AgAlP2S6 [C2] by DFT-r2SCAN → electron density-of-states effective mass 0.46 m₀, smallest principal value of the conduction-band effective mass tensor 0.35 m₀, m*e along the heaviest axis 0.92 m₀, vertical energy gap from the conduction band edge to the next band up 1.04 eV, hole DOS mass 1.04 m₀, lowest hole effective mass in any crystal direction 0.52 m₀
AlRh [P3m1] by MACE-MPA-0 (machine-learned potential) → volume per atom 14.6 Å^3/atom
fcc Ti, -0.8% biaxial strain in the (111) plane by DFT-PBEsol → phonon contribution to the basal-plane electrical resistivity at room temperature 35.68 μΩ-cm, 300 K lattice-scattering resistivity along c 35.16 μΩ-cm, electron-phonon coupling constant λ 1.223, 300 K electron mean free path 1.634 nm [lab value: unstrained Ti (hcp (α), P63/mmc): resistivity = 46.9 μΩ cm (single crystal, in the basal plane, 300 K); unstrained Ti (hcp, P63/mmc): electron–phonon coupling constant = 0.38; unstrained Ti (hexagonal, P63/mmc): resistivity = 48 μΩ cm (single crystal, along c, 298 K)]
CsP2ON3 [Ima2], temperature: 300 by Boltzmann equation in PET-MAD, on a structure that the potential relaxed and DFT didn't → mean LTC at room temperature (phonon Boltzmann equation, machine-learned force field) 3.76 W/mK, average isotopically pure lattice thermal conductivity at room temperature (BTE, machine-learning potential) 3.76 W/mK, average fractional linewidth Γ/ω at room temperature from the phonon BTE with an ML potential 2.8 %, relative coherence contribution to the lattice thermal conductivity at room temperature (BTE, machine-learned potential) 12 %, τ_4ph⁻¹/τ_tot⁻¹ for heat-carrying phonons at room temperature (machine-learned potential, Boltzmann equation) 11 %, Λ at κ_cum/κL = 0.5 (MLP-based phonon BTE, 300 K) 5.5 nm
Cd3O2S [Cmc21] by a calculation of effective masses (r2SCAN on HSE06's structure, without spin-orbit coupling) → smallest principal value of the conduction-band effective mass tensor 0.12 m₀, m*e along the heaviest axis 0.13 m₀, electron density-of-states effective mass 0.12 m₀, vertical energy gap from the conduction band edge to the next band up 2.83 eV, smallest vertical gap to the next band up among states near the conduction band edge 2.72 eV, avg. mh* 1.56 m₀
K3InF6 [R-3] by DFT-HSE06 → calculated Eg^dir 7.77 eV
WMo2 [I4/mmm] by DFT-PBE → calculated bandgap energy 0.00 eV
LiPtTe [F-43m] by isotropic Eliashberg theory in r2SCAN → Tc obtained from the isotropic Eliashberg equations with the r²SCAN functional 2.0 K
NaLi2GaF6 [R3] by DFT-r2SCAN → mass density 3.49 g/cm^3, energy above the lowest-energy combination of other phases 29 meV atom⁻¹, atomization energy per atom 4.28 eV per atom
Li3Bi [P63/mmc] by DFT-r2SCAN → volume per atom 19.3 Å^3/atom
InBPSb [R3m], -1.5% biaxial strain in the (0001) plane by vdW-DF-C09 → calculated bandgap energy 0.39 eV
cubic CsK2Sb by DFT-PBEsol → min. optical phonon freq. at Γ (imag. as negative) 50.16 cm-1